First-principles data

Task: estimate the DFT (r2SCAN) result for LiAg6Cd (space group P4/mmm, No. 123).
Answer: unit-cell volume 138.0 Å³ and number of atoms in the cell 8

Q: What does DFT (LDA) give for LaMn2AlGaB (space group P4mm, No. 99)?
A: The unit-cell volume is 89.20 Å³, the number of atoms in the cell is 6 and the volume per atom is 14.87 Å³.